1. MnCoZn2 (I4/mmm): r2SCAN meta-GGA energy of formation -0.1 eV per atom
2. AuSb3Se3 (P2_1/m): r²SCAN+rVV10 energy of formation -0.2 eV per atom
3. RuTeCl (P-1), P-1 ordering, 54% unlike pairs: PET-MAD-S 1.6 (machine-learned potential) (remark: doubtful: it includes the strain energy of another functional's geometry) energy of formation -0.4 eV per atom
4. V4OF11 (P1): r²SCAN+U energy of formation -3.1 eV per atom
5. ordered Al0.5Ga0.5Te0.25Se0.5S0.25 (Pm): HSE06+D3(BJ) energy of formation -0.7 eV per atom
6. YIr2Sn2 (P4/nmm): r2SCAN meta-GGA energy of formation -0.6 eV per atom
7. HfTi2Ta (P4/mmm): r2SCAN meta-GGA energy of formation 0.1 eV per atom
8. ZrMoNiSi3 (Amm2): MACE-MPA-0 (machine-learned potential) energy of formation -0.4 eV per atom
9. ScSn (I4_1/amd): r2SCAN meta-GGA energy of formation -0.7 eV per atom
10. Co2Cu5Al5 (P3m1): r2SCAN meta-GGA energy of formation -0.1 eV per atom
11. CsLaS2 (P6_3/mmc): HSE06 hybrid DFT (remark: doubtful: it includes the strain energy of another functional's geometry) energy of formation -2.1 eV per atom
12. Co2TaAl (Fm-3m): DFT (PBEsol) energy of formation -0.5 eV per atom
13. CoCu2As4 (P2/c), no spin: r²SCAN+rVV10 energy of formation 0.1 eV per atom
14. Tl2PuGeTe4 (P2/m): r²SCAN+rVV10 energy of formation -0.6 eV per atom
15. Sr2Au4Zn3Ga (P-4m2): r2SCAN meta-GGA energy of formation -0.6 eV per atom
16. C12H12B2F4N4O (P21): r²SCAN+rVV10 energy of formation -0.6 eV per atom
17. Mg2Co5B4 (Fmmm): r2SCAN meta-GGA energy of formation -0.2 eV per atom
18. Sr2Ir3O8 (C2/m): r2SCAN meta-GGA energy of formation -1.6 eV per atom
19. YZrAs2 (R-3m): DFT (PBEsol) energy of formation -1.4 eV per atom
20. ZrPtGe2 (P4/nmm): DFT (PBEsol) energy of formation -0.7 eV per atom
21. YAlN2 (I-42d): r2SCAN meta-GGA energy of formation -1.5 eV per atom
22. Y2AsTe (R-3m): HSE06 hybrid DFT energy of formation -1.8 eV per atom
23. sodium dihydrogen phosphate (NaH2PO4) (Fdd2): HSE06 hybrid DFT energy of formation -1.9 eV per atom [observed: NaH2PO4 (P21/c): formation enthalpy = -1536.8 kJ/mol (298 K)]
24. K6MoBr12 (R-3): r²SCAN+rVV10 energy of formation -1.3 eV per atom